Computed values

Cd3Ru2Y (P6/mmm), at 15 GPa
functional: DFT-LDA
calculated band gap: 0.00 eV

HfGeSe (P4/nmm)
functional: r2SCAN meta-GGA
permittivity at 633 nm (ε1): 10
permittivity at 633 nm (ε2): 10

Sr4SeTe3 (Cmmm), +2.4% uniaxial strain along [100], other dimensions held
functional: DSH
calculated smallest direct gap: 2.954 eV

BaSrAuGe2Si (Fmmm)
functional: r2SCAN meta-GGA
unscreened plasma energy of free electrons: 1.68 eV
least unscreened plasma energy over polarisations: 1.30 eV
lowest plasmon: 12.06 eV
sunlight absorbed by an opaque piece: 57 %
daylight through a 10 nm film: 29 %
width of hyperbolic range: 0.00 eV

BaMgCu (P4/nmm)
functional: WC
remark: doubtful: it relaxed to a cell whose proportions differ from the given one's by over 8%
lowest optical phonon at the zone centre (negative if imaginary): 60.27 cm⁻¹

cubic RuSi(110) on top of orthorhombic antiperovskite Ca3AsN(100)
functional: r²SCAN+rVV10
work of separation: 2.43 J/m²
shortest distance across: 1.73 Å
interface dipole: 3.57 eV

Zn4SrBa3 (P4/mmm)
functional: r2SCAN meta-GGA
unscreened plasma energy of free electrons: 4.37 eV
least unscreened plasma energy over polarisations: 3.87 eV
lowest plasmon: 8.64 eV
plasmonic quality −ε1/ε2 at 633 nm: 0.38
sunlight absorbed by an opaque piece: 34 %
daylight through a 10 nm film: 35 %

cuprous oxide (Pn-3m), magnesium–nitrogen defect pair (Mg_Cu–N_O)
functional: HSE06 hybrid DFT
remark: Mg_Cu–N_O(+1) has rearranged away from the named sites; Mg_Cu–N_O(0) has rearranged away from the named sites
transition level above valence band (+1/0): 0.05 eV
transition level below conduction band (+1/0): 1.98 eV

Fd-3m Ge(100) on I41/a BaWO4(001)
functional: r²SCAN+rVV10 with HSE06 band edges
valence offset (film less substrate): 4.93 eV
conduction offset (film less substrate): -0.618 eV

Mo3W2Nb4 (P-3m1)
functional: AM05
density of states within about 0.2 eV of the Fermi level: 0.572 states/eV per atom

Cs4CdZnGe2 (C2/m)
functional: HSE06 hybrid DFT
calculated band gap: 0.83 eV

magnesium cobalt sulfide (Fd-3m), (1 1 1) surface plane, top layer a half layer of Co, then Mg, from the bulk band edges
functional: HSE06 hybrid DFT
surface ionization energy: 4.57 eV

La5Ru3Al2 (I213), Ir substituting for Ru, 1 in 12
functional: HSE06 hybrid DFT
calculated gap between filled and empty levels: 0.000 eV

SrBaTeSe (R3m), (10-11) surface plane, top layer a half layer of Te, then Ba, from the bulk band edges
functional: HSE06 hybrid DFT
surface electron affinity: 2.78 eV

glassy Fe-Ni-P (17 at.% Ni and 14 at.% P, balance Fe)
functional: r2SCAN meta-GGA
remark: a learned potential made the glass; some cells are partly ordered
density: 7.48 g/cm³

CaYPt2 (Pmn21)
functional: r2SCAN meta-GGA
resistivity times mean free path along worst axis: 24.6 ×10⁻¹⁶ Ω m²

Li2RbPSe4 (I-42m)
functional: r²SCAN+rVV10
quadrupole coupling size (Li): 0.119 MHz
highest NQR line (Li): 0.060 MHz
field gradient Vzz (P): 0.054 ×10²¹ V/m²
field gradient's asymmetry (P): 0.00
field gradient Vzz (Se): 48.3 ×10²¹ V/m²
field gradient's asymmetry (Se): 0.16

hexagonal C(0001) on top of orthorhombic Si2N2O(010)
functional: r²SCAN+rVV10
shortest distance across: 3.06 Å
interface dipole: -0.429 eV

Ca3PtSn5 (P-62m), 119Sn Mössbauer spectrum
functional: r2SCAN meta-GGA
mean isomer shift against CaSnO3 or SnO2: 2.21 mm/s

Ga2YGe2 (P-3m1)
functional: r2SCAN meta-GGA
formation energy: -0.41 eV per atom

CsNaBr2 (P4/nmm)
functional: r²SCAN+rVV10
mean Bader charge (Cs): 0.85 e
mean Bader charge (Na): 0.86 e
mean Bader charge (Br): -0.86 e

LaNiGa2 (Cmcm)
functional: r2SCAN meta-GGA
volume: 19.3 Å³ per atom

Cu3CoSc4 (P4/mmm)
functional: r2SCAN meta-GGA
elastic constant (C11): 152 GPa
elastic constant (C12): 68.5 GPa
elastic constant (C13): 69.7 GPa
elastic constant (C33): 149 GPa
elastic constant (C44): 51.2 GPa
elastic constant (C66): 52.8 GPa

Ta2CaLi2O7 (I4/mmm)
functional: r2SCAN meta-GGA
elastic constant (C11): 381 GPa
elastic constant (C12): 81.4 GPa
elastic constant (C13): 66.5 GPa
elastic constant (C33): 109 GPa
elastic constant (C44): 81.4 GPa
elastic constant (C66): 85.4 GPa